DFT results

Crystal, Space group, Theory, Result
Na2BSO4F3, "P-1, No. 2", r²SCAN, per-axis rms displacement of Na atoms from equilibrium at 298 K 0.142 Å; per-axis rms displacement of B atoms from equilibrium at 298 K 0.114 Å; per-axis rms displacement of S atoms from equilibrium at 298 K 0.102 Å; per-axis rms displacement of O atoms from equilibrium at 298 K 0.129 Å; per-axis rms displacement of F atoms from equilibrium at 298 K 0.142 Å
Ag2LaSi2, "I4/mmm, No. 139", r²SCAN, electrical resistivity along the a axis at room temperature 15 μΩ-cm; ρ (I ∥ c) at room temperature 15 μΩ-cm